Computed values

Crystal; Method; Remark; Result
R-3 CaSnO3(10-14) on Fm-3m Li2Te(110), fit 2; r²SCAN+rVV10; -; "ideal work of separation 0.973 J/m^2; shortest interfacial contact distance 1.83 Å; interfacial dipole energy -0.422 eV"
Ca(100) [Fm-3m] on top of Nb2AlC(0001) [P63/mmc]; r²SCAN+rVV10; -; "ideal work of separation 2.10 J/m^2; shortest interfacial contact distance 3.11 Å; work function difference (Ca minus Nb2AlC) -1.97 eV"
P4/mmm CoPt(001) on I-42m Cu2CdGeTe4(001); r²SCAN+rVV10; this method failed a lab check: work of separation; ideal work of separation 2.09 J/m^2
Ca2Si(100) [Pnma] on top of HfSiO4(110) [I41/amd]; r²SCAN+rVV10; -; "ideal work of separation 0.800 J/m^2; shortest interfacial contact distance 2.27 Å; interfacial dipole energy -1.36 eV"